Calculated properties

compound, space group, functional, remark, result
"Co-B-W glass (22 at.% B and 12 at.% W, balance Co)", -, DFT (r2SCAN), a learned potential made the glass, vibrational entropy at 300 K 3.07 k_B per atom; vibrational zero-point energy 48.6 meV per atom
Sr2In3Ga5, P-4m2, DFT (r2SCAN), -, energy above the hull (EAH) 38 meV per atom; cohesive energy 2.91 eV atom⁻¹; DOS(EF) 0.22 per eV per atom; band-structure Sommerfeld coefficient γ_band 5.1 mJ/(mol K²); volumetric mass density 5.97 g/cm^3